First-principles data

When LaScS3 (Pnma) is calculated with r²SCANh, the conventional cell volume (20 atoms) is 432.6 Å³.
We ran PET-OMAD-S (machine-learned potential) on Cr$_{2}$WMoN$_{4}$ (P3m1) and found that its conventional cell volume is 142.8 Å³ and its number of atoms in the cell is 16.
We ran rev-vdW-DF2 on Mo2SSeTe2 (#156) and found that its conventional cell volume is 132.7 Å³ and its number of formula units Z is 1.
We ran DFT (r2SCAN) on HfZrO$_{4}$ (I4$_{1}$/a) and found that its conventional cell volume (24 atoms) is 267.0 Å³.
When Ga$_{2}$Al$_{2}$N$_{3}$As (P3m1) is calculated with DFT-PBE, the conventional cell volume (8 atoms) is 110.3 Å³.
We ran r²SCAN+rVV10 on Sb$_{4}$SiSe$_{8}$ (F$\bar{4}$3m) and found that its conventional cell volume (52 atoms) is 1497 Å³.
When V$_{3}$W$_{5}$ (Im$\bar{3}$m) is calculated with PET-OMAD-S (machine-learned potential), the conventional cell volume (Z = 2) is 234.5 Å³ and the volume per atom is 14.65 Å³.
When Cd$_{2}$GeSiN$_{4}$ (I$\bar{4}$) is calculated with r²SCAN+D3(BJ), the conventional cell volume is 196.1 Å³, the number of formula units Z is 2 and the volume per atom is 12.26 Å³.